With GGA-PBEsol, we obtain for CoSbP in P2_1/c, #14 a unit-cell volume of 190.8 Å³ and a number of atoms in the cell of 12. With r²SCAN, we obtain for IrNa3B in P4/nmm, #129 a unit cell volume (Z = 8) of 998.4 Å³ and a volume per atom of 24.96 Å³. With HSE06+D3(BJ), we obtain for Ti2SiAsTe2 in P-4m2, #115 a unit cell volume of 113.2 Å³ and a number of formula units Z of 1. Calculations on BeMn2Li3P3 in Cm, #8 with r²SCAN yield a cell volume (18 atoms) of 284.4 Å³ and a volume per atom of 15.80 Å³. Calculations on Ru4ThGe2 in P4_2/mnm, #136 with r²SCAN yield a volume of the unit cell (Z = 2) of 231.8 Å³. Calculations on Tl2Ag2ThS4 in C2/m with r2SCAN+rVV10 yield a volume of the unit cell (18 atoms) of 445.1 Å³ and a volume per atom of 24.73 Å³. With r²SCAN, we obtain for ZrSc3O6 in P2_1/m, #11 a unit cell volume of 221.4 Å³, a number of atoms in the cell of 20 and a volume per atom of 11.07 Å³. Calculations on Ga2AlIn3P6 in Cm, #8 with GFN1-xTB (tight binding) yield a volume of the unit cell (Z = 2) of 573.3 Å³ and a volume per atom of 23.89 Å³. Calculations on LuFr3F6 in I4/m, #87 with r²SCAN yield a volume of the conventional unit cell of 486.7 Å³ and a number of atoms in the cell of 20. With r2SCAN+rVV10, we obtain for AlHgTeBr in P3m1, #156 a unit cell volume of 134.2 Å³, a number of formula units Z of 1 and a volume per atom of 33.54 Å³. Calculations on Pb5SeTe4 in C2/m with GGA-PBE yield a unit-cell volume (20 atoms) of 685.7 Å³. Calculations on Nb2W5TaC6 in Pm, #6 with GGA-PBEsol yield a volume of the unit cell (Z = 1) of 160.2 Å³. Calculations on In3NiRh2Y3 in P-62m, #189 with PET-OMat-S (machine-learned potential) yield a volume of the conventional unit cell (Z = 1) of 188.7 Å³. With r2SCAN+rVV10, we obtain for Cu4AgZn4Ga in P4/m a unit cell volume (Z = 1) of 130.0 Å³ and a volume per atom of 13.00 Å³. Calculations on HfZrPdAg in P4mm with r²SCAN yield a unit cell volume (4 atoms) of 76.04 Å³ and a volume per atom of 19.01 Å³. With r²SCAN, we obtain for Zn5SCl4 in I4_1/a, #88 a unit cell volume (40 atoms) of 1312 Å³ and a volume per atom of 32.79 Å³.